First-principles data

* Na<sub>2</sub>MgGeTe<sub>4</sub> (I-4): r²SCAN (remark: doubtful: it relaxed to a cell whose proportions differ from the given one's by over 8%; without LO-TO splitting) maximum zone-center phonon frequency (no LO-TO splitting) 269 cm-1
* BaSn<sub>5</sub>Te<sub>6</sub> (C2/m): r²SCAN+rVV10 shear modulus 19.8 GPa, Young's modulus 51.2 GPa, negative ratio of transverse to axial strain 0.29, density 6.13 g cm⁻³, bulk modulus B 40.9 GPa, elastic anisotropy index Aᵁ 7.1
* YScN<sub>2</sub> (R-3m), free holes: r²SCAN with spin–orbit coupling (remark: The undoped crystal's own electrons and holes change the coefficient by 10 μV/K or more up to 10¹⁹ per cm³ at 600 K and up to 10¹⁹ at 900 K, and the second set's often at heavier doping and lower temperature too. Those values, of which some even have their sign reversed, hang on the gap, and on giving electrons and holes the same relaxation time. r2SCAN usually makes a gap too narrow. HSE06 gives these bands a gap of 0.94 eV) S (300 K, doping 1e+18 cm⁻³) 479 uV/K, S (300 K, doping 1e+19 cm⁻³) 290 uV/K, S (300 K, doping 1e+20 cm⁻³) 136 uV/K, S (300 K, doping 1e+21 cm⁻³) 38 uV/K
* Nb<sub>3</sub>Te<sub>0.75</sub>Pt<sub>0.25</sub> (Pm-3n), random solid solution: r²SCAN alloy formation energy relative to the end members 15.1 meV/atom, mixing enthalpy interaction parameter 0.322 eV per shared site, density 9.73 g cm⁻³, departure of the cell volume from Vegard's law (positive if larger) 0.1 %
* calcium manganese pyrophosphate (P2<sub>1</sub>/c): HSE calculated E<sub>gap</sub> 5.72 eV
* AgF (P63/mmc), electrons: r²SCAN with spin–orbit coupling (remark: The undoped crystal's own electrons and holes change the coefficient by 10 μV/K or more up to 10¹⁹ per cm³ at 300 K, up to 10¹⁹ at 600 K and up to 10²⁰ at 900 K, and the second set's often at heavier doping and lower temperature too. Those values hang on the gap, and on giving electrons and holes the same relaxation time. r2SCAN usually makes a gap too narrow. HSE06 gives these bands a gap of 1.43 eV) maximum PF/τ at 600 K with a Seebeck coefficient of at least 100 μV/K in magnitude 6.9 ×10¹⁰ W/(m K² s), maximum PF/τ at 900 K with a Seebeck coefficient of at least 100 μV/K in magnitude 11 ×10¹⁰ W/(m K² s)
* MgZrN<sub>2</sub> (R-3m): r²SCAN density 5.20 g cm⁻³, E<sub>coh</sub> per atom 5.84 eV atom⁻¹
* Ni<sub>5</sub>RuGa<sub>6</sub> (Cmmm): r²SCAN Ni–Ga nearest-neighbor distance 2.46 Å, Ru–Ga nearest-neighbor distance 2.54 Å
* W2TiMoS8 (P3m1): r²SCAN+rVV10 average volume per atom 18.4 Å³ per atom
* Ca<sub>2</sub>Pt<sub>4</sub>GaGe<sub>3</sub> (P-4m2): r²SCAN real part of the dielectric constant at a wavelength of 633 nm -11, imaginary part of the relative permittivity at 633 nm 14
* RbAl(NH<sub>2</sub>)<sub>4</sub> (P4/n): r²SCAN+rVV10 bulk-to-shear modulus ratio 1.50, longitudinal sound velocity v<sub>L</sub> 4.09 km s⁻¹, transverse sound velocity 2.43 km s⁻¹, mean acoustic wave velocity 2.69 km s⁻¹, Debye characteristic temperature 378 K, theoretical minimum κ<sub>L</sub> 1.1 W/m-K
* post-perovskite MgGeO3 (Cmcm), +2% biaxial strain in the (100) plane: GGA-PBEsol photon energy at which the absorption coefficient reaches 10 μm⁻¹ 4.227 eV, spectral reflectance at 589 nm 12.69 %, refractive index at 589 nm 2.106, k (589 nm) 0.000, refractive index at 193 nm 2.342, k (193 nm) 0.462; vs lab value: unstrained MgGeO3 (phase not stated): refractive index = 1.759 (at 589 nm, greatest principal value)
* Zr<sub>3</sub>Rh<sub>2</sub>Ir (Cmmm): r²SCAN avg. Bader charge (Zr) 1.63 e, avg. Bader charge (Rh) -1.48 e, avg. Bader charge (Ir) -1.92 e
* Ag5Sc2F12 (C2/m): HSE calculated E<sub>g</sub>^dir 1.70 eV
* GdPtSi (I41md), 155Gd Mössbauer spectrum: r²SCAN Gd isomer shift relative to the SmPd<sub>3</sub> source 0.49 mm/s, quadrupole coupling eQV_zz at the Gd site 1.13 mm/s, principal component of the electric field gradient at the gadolinium site 2.58 ×10²¹ V/m²
* PbTcO<sub>4</sub> (P2<sub>1</sub>/c): r²SCAN calculated energy gap for the semiconducting spin direction 2.19 eV
* NaAuH2 (R-3m): r²SCAN average volume per atom 14.4 Å³ per atom
* HfMnNi6 (P4/mmm): r²SCAN density of states at the Fermi energy 0.53 per eV per atom
* Ni<sub>2</sub>Zn<sub>3</sub>In (P6/mmm): r²SCAN Ni 3d electron count per atom (filled states) 9.0, occupied Ni 3d band center relative to the Fermi level -1.82 eV, Zn 3d electron count per atom (filled states) 10, occupied Zn 3d band center relative to the Fermi level -7.86 eV, In 5s electron count per atom (filled states) 1.4, occupied In 5s band center relative to the Fermi level -6.14 eV
* Ag<sub>4</sub>HgGe<sub>2</sub>S<sub>7</sub> (Cc): r²SCAN (remark: signs depend on the cell's orientation) second-order NLO tensor element d<sub>33</sub> -39.5 pm/V, second-order NLO tensor element d<sub>11</sub> 39.3 pm/V, second-order NLO tensor element d<sub>12</sub> -31.8 pm/V, second-order NLO tensor element d<sub>31</sub> 28.2 pm/V, second-order NLO tensor element d<sub>32</sub> -3.37 pm/V, second-order NLO tensor element d<sub>13</sub> 1.88 pm/V
* Mo4MnSiB2 (I4/mcm): r²SCAN max. atomic-sphere spin moment m<sub>s</sub> 2.62 μ_B, total energy of the lowest non-AM ordering minus that of the lowest AM ordering -1.7 meV per magnetic atom
* Nb<sub>5</sub>V<sub>2</sub>Mo<sub>5</sub> (C2/m): r²SCAN unscreened free-carrier plasma energy ħω_p 6.06 eV, lowest of the three principal unscreened plasma energies 5.80 eV, lowest bulk plasmon energy 11.07 eV, LSPR quality factor −ε′/ε″ (λ = 633 nm) 0.14, fraction of incident sunlight absorbed by an opaque specimen 31 %, fraction of daylight transmitted by a 10-nm-thick film 15 %
* half-Heusler ZrNiGe (F-43m): r²SCAN bandgap (r2SCAN, SOC not included) 0.82 eV
* SrCaZnGa (F-43m): SevenNet-0 (machine-learned potential) G<sub>H</sub> 13.70 GPa, E<sub>Hill</sub> 36.00 GPa, c<sub>11</sub> 49.43 GPa, c<sub>12</sub> 23.69 GPa, c<sub>44</sub> 14.28 GPa, Poisson's ratio ν<sub>H</sub> in the Hill approximation 0.314
* Cd<sub>4</sub>SnSe<sub>5</sub> (I4/mmm): r²SCAN lowest zone-center optical phonon frequency (negative if imaginary) 34.30 cm-1
* CsAgS (Cmcm): r²SCAN+rVV10 shifted to the HSE06 gap n (E ∥ a, λ = 589 nm) 2.01, n<sub>b</sub>(589 nm) 2.24, index of refraction along c at a wavelength of 589 nm 2.27
* AgZnInSe<sub>3</sub> (Cm): GW (G0W0 from r²SCAN) quasiparticle renormalization factor Z at the VBM 0.75, Z factor at the conduction band edge 0.78
* Pt<sub>5</sub>Ag<sub>3</sub> (Amm2): r²SCAN ρλ figure of merit along the worst transport axis 15.6 ×10⁻¹⁶ Ω m²
* YSc<sub>2</sub>S<sub>3</sub> (P-3m1), -3% uniaxial strain along [11-20]: HSE electronic density of states near the Fermi level (within about 0.2 eV) 0.379 states/eV per atom
* alpha-MnAs (P63/mmc): r²SCAN+D4 enthalpy of formation -0.46 eV atom⁻¹; vs lab value: formation enthalpy = -57 kJ/mol (hexagonal, 298 K)
* VWS3Se (P3m1), at 2 GPa: HISS total magnetic moment per atom 0.17 μB per atom
* YMg2Cu4 (I4/mmm): r²SCAN average atomic basin volume of yttrium from Bader analysis 15.9 Å3, average atomic basin volume of magnesium from Bader analysis 6.0 Å3, average atomic basin volume of copper from Bader analysis 21.5 Å3